Computed values

r2SCAN+U run on LuxY1−xVO3 (x = 0.125) in Pnma, disordered solid solution finished: cell volume per atom = 11 A^3/atom
r2SCAN+D3(BJ) run on HfTiS4 in P-3m1, (0001) plane strained biaxially by +3.6%, remaining dimensions unchanged finished: elastic strain energy = 27.67 meV per atom, average in-plane normal stress (+ tensile, − compressive) = 5.755 GPa
DD-RSH-CAM run on MgTe2O5 in Pbcn, Fe_Mg finished: ε(0/+1) − Ev = 2.06 eV, Ec − ε(0/+1) = 2.19 eV
the study of adsorption in HSE06 (starting from r2SCAN's structures) run on BaIrGe3 in I4mm, (100) facet finished: O adsorption energy (HSE06) = -0.67 eV, C adsorption energy (HSE06) = 3.28 eV, ΔΔE_ads(C − O) from HSE06 hybrid DFT = 3.954 eV
r2SCAN meta-GGA run on RbMg(CO3)F in P-62m (remark: without LO-TO splitting) finished: ω_max(Γ) = 1550 cm-1
r2SCAN+D3(BJ) run on SrCaAgMg in P-1, 2 + 2 superlattice finished: near-Fermi-level density of states (DOS, window half-width ≈ 0.4 eV) = 0.715 states/eV per atom
r2SCAN meta-GGA run on Sc2(TeO3)3 in Pnma finished: effective electron mass in the a direction = 1.6 mₑ, electron effective mass along the b axis = 1.9 mₑ, electron m* (∥ c) = 4.0 mₑ
r2SCAN shifted to the HSE06 gap run on RbSr2IrO5 in Immm finished: direct optical absorption onset E_onset at 10 μm⁻¹ = 1.41 eV, maximum theoretical PV efficiency for a 0.5-micrometer-thick absorber (direct absorption only) = 31.4 %
r2SCAN+U run on KTi(SO4)2·H2O in P21/m finished: Weiss temperature = -2.2 K
r2SCAN meta-GGA run on Ca8N4S in F-43m, for T = 600 K finished: cutoff frequency for 50% of the phonon heat transport = 54 cm-1, cutoff frequency for 90% of the phonon heat transport = 143 cm-1
PBEsol+DMFT at 600 K with a fixed double counting run on MgNi2Pd9Te2 in P4mm finished: magnetic-ion PDOS normalized to the total DOS at the poorer DMFT gap edge (0 when the gap is absent or determined by a wide band) = 0.00 %
phonons at Γ and the response to a field (r2SCAN) run on wurtz-stannite Cu2ZnSiS4 finished: static dielectric constant used in AMSET = 8.8, effective energy of the polar optical phonons = 38 meV